Sr$_2$BrCl$_3$ (P$\bar{4}$m2) by PET-OMAD-S (machine-learned potential) => α$_V$/3 (300 K) 26.12 10⁻⁶/K, Grüneisen parameter at 300 K 1.993, heat capacity at constant pressure (300 K) 151.98 J/(mol K), S at 298.15 K 247.20 J/(mol K)